Simulation summary

r²SCAN-L gives O6 P1 V1 Zn1 (space group Cm) a conventional cell volume of 209.5 Å³ and a number of formula units Z of 2.
r²SCAN gives Hf2 K1 La1 O6 (space group Amm2) a unit-cell volume (20 atoms) of 277.7 Å³ and a volume per atom of 13.88 Å³.
r²SCAN gives Bi1 La3 O14 Pb4 (space group C2) a conventional cell volume of 666.6 Å³, a number of atoms in the cell of 44 and a volume per atom of 15.15 Å³.
PET-MAD-S 1.6+D3(BJ) (machine-learned potential) predicts that F4 Si1 (space group C2/c) has a cell volume (20 atoms) of 283.0 Å³.
GGA-PBEsol predicts that Al1 Ba2 O6 Sb1 (space group Fm-3m) has a cell volume (40 atoms) of 501.9 Å³.
GGA-PBE predicts that bcc Fe (space group Im-3m) has a unit cell volume (2 atoms) of 23.01 Å³.
r²SCAN+rVV10 predicts that mayenite electride (Ca6Al7O16) has a unit-cell volume (Z = 4) of 1714 Å³ and a volume per atom of 14.78 Å³.
MACE-MPA-0 (machine-learned potential) gives CoCu4 (space group C2/m) a unit-cell volume of 117.8 Å³ and a number of atoms in the cell of 10.
r²SCAN+rVV10 gives ordered Mg0.5Zn0.5S (space group P-4m2) a unit cell volume (4 atoms) of 83.56 Å³.
r²SCAN gives Mg2MnVO4 (space group P2/m) a conventional cell volume (8 atoms) of 78.16 Å³.
PET-MAD-S 1.6 (machine-learned potential) predicts that h-ScN (space group P6_3/mmc) has a conventional cell volume (Z = 2) of 53.26 Å³.
r²SCAN gives Au1 Si1 U1 (space group P-6m2) a cell volume V of 63.87 Å³, a number of formula units Z of 1 and a volume per atom of 21.29 Å³.
PET-MAD-S 1.6 (machine-learned potential) gives C1 Nb1 (space group P6_3/mmc) a unit-cell volume (4 atoms) of 52.48 Å³.
r²SCAN predicts that O13 Zr12 (space group C2) has a unit-cell volume of 629.5 Å³, a number of atoms in the cell of 50 and a volume per atom of 12.59 Å³.
r²SCAN predicts that VFe5CoPd (space group P4/mmm) has a conventional cell volume (16 atoms) of 198.6 Å³.
GFN1-xTB (tight binding) predicts that Al1 Ga1 P2 (space group P3m1) has a unit-cell volume of 175.6 Å³ and a number of formula units Z of 2.
SevenNet-l3i5 (machine-learned potential) gives Ge2 N8 Si3 Sn1 (space group C2) a cell volume V of 317.1 Å³ and a number of formula units Z of 2.
r²SCAN predicts that C1 Hf3 N2 (space group Immm) has a cell volume (Z = 2) of 142.6 Å³.
r²SCAN gives Ge1 Ni8 Si7 (space group Pm) a volume of the conventional unit cell of 193.1 Å³ and a number of formula units Z of 1.
r²SCAN predicts that C2 La1 Os1 (space group Cc) has a conventional cell volume (16 atoms) of 241.3 Å³.
GFN1-xTB (tight binding) gives beta-Sn (space group I4_1/amd) a unit cell volume (4 atoms) of 89.13 Å³.
PET-OMAD-S (machine-learned potential) gives Ga1 Pb1 Sr1 Zn2 (space group Fmm2) a unit cell volume of 451.2 Å³ and a number of formula units Z of 4.
r²SCAN predicts that Ge1 Ru6 V5 (space group P2/m) has a unit cell volume (12 atoms) of 161.0 Å³ and a volume per atom of 13.42 Å³.
r²SCAN predicts that O4 Pd1 Ru2 (space group Pmn2_1) has a volume of the conventional unit cell (Z = 10) of 790.3 Å³.
r²SCAN+rVV10 gives Au3 P3 Ru1 (space group P2_1) a cell volume of 905.5 Å³, a number of atoms in the cell of 56 and a volume per atom of 16.17 Å³.
HISS predicts that C2 Co1 Sc1 (space group Amm2) has a unit cell volume (Z = 2) of 81.61 Å³.
GGA-PBEsol gives Ag2 F6 Re1 (space group P-3m1) a volume of the conventional unit cell of 117.1 Å³ and a number of atoms in the cell of 9.
r²SCAN+U gives Ca4 Mn5 O18 Sr2 Ti1 (space group P-3) a cell volume (Z = 1) of 320.7 Å³.
revTPSS gives Mo1 Nb2 Pd1 (space group P4/mmm) a volume of the unit cell of 65.73 Å³, a number of formula units Z of 1 and a volume per atom of 16.43 Å³.
r²SCAN predicts that Al4ZrSiO10 (space group Amm2) has a volume of the conventional unit cell (Z = 2) of 325.3 Å³.
r²SCAN gives vacancy-ordered double perovskite Rb2HfCl6 a unit cell volume (Z = 4) of 1044 Å³.
PBE+U predicts that Au2 Na1 O12 V6 (space group P-3) has a unit cell volume (21 atoms) of 238.1 Å³.